1. orthorhombic Ga2Pd2PtLa in Cmmm: mBEEF calculated Eg 0.00 eV
2. orthorhombic WCa2SrN4 in Pbca: HSE06 hybrid DFT calculated Eg 3.71 eV
3. alpha-Mg3Sb2, +1.5% uniaxial strain along [0001], other dimensions held: TASK calculated Eg 1.54 eV; vs experiment: unstrained Mg3Sb2 (hexagonal, P-3m1): band gap = 0.82 eV
4. orthorhombic HfBa2OS3 in Immm, (010) face, 7.5 Å film: HSEsol calculated Eg 1.97 eV
5. Cd4Al6O12S in I-43m: HSE06 hybrid DFT calculated Eg 4.36 eV
6. trigonal ordered PtSe1.2Te0.8 in P3m1: HSE06+D3(BJ) calculated Eg 0.00 eV
7. ReBr2Cl2 in C2/m: HSE06 hybrid DFT calculated Eg 2.10 eV
8. Na2PtS2 in Cmc21: r2SCAN meta-GGA calculated Eg 1.42 eV
9. trigonal Nb3SeICl6 in P3m1: HSE06 hybrid DFT calculated Eg 1.63 eV
10. La2PdNiSb2 in P-6m2, (11-20) surface, 6.7 Å film: HSE06 hybrid DFT calculated Eg 0.45 eV
11. cubic TiNi4GeO8 in F-43m: r2SCANh calculated Eg 3.83 eV
12. tetragonal Zn2MnSrBaAs2O2 in I4mm: BEEF-vdW calculated Eg 0.00 eV
13. cubic BiBaO3 in Pm-3m, at 4.5 GPa: HSE06 hybrid DFT calculated Eg 0.00 eV
14. Al6NP4As in P3m1: WC calculated Eg 0.27 eV
15. monoclinic SmNd2Rb3O6 in C2/m: HSE06 hybrid DFT (remark: 4f levels left out) calculated Eg 4.86 eV
16. orthorhombic W3O8 in Pbam: HSE06 hybrid DFT calculated Eg 0.00 eV